First-principles data

r²SCAN+rVV10 with HSE06 band edges predicts that tetragonal CuInSe₂(101) with a rhombohedral SbI₃(011̄2) overlayer has a VBM of SbI₃ relative to CuInSe₂ of -0.73 eV and a CBM of SbI₃ relative to CuInSe₂ of 0.72 eV.

r²SCAN+rVV10 with HSE06 band edges predicts that F-43m ZnSe(110) on Pbam PbZrO3(001) has a VBM of ZnSe relative to PbZrO₃ of 1.32 eV and a CBM of ZnSe relative to PbZrO₃ of 0.132 eV.

r²SCAN+rVV10 with HSE06 band edges predicts that orthorhombic BaCl₂(001) with an orthorhombic BaI₂(001) overlayer has a VBM of BaI₂ relative to BaCl₂ of 2.29 eV and a CBM of BaI₂ relative to BaCl₂ of -0.07 eV.

r²SCAN+rVV10 with HSE06 band edges gives cubic Cu₃TaSe₄(110) with a cubic KMnF₃(110) overlayer a VBM of KMnF₃ relative to Cu₃TaSe₄ of -1.39 eV and a CBM of KMnF₃ relative to Cu₃TaSe₄ of 1.29 eV.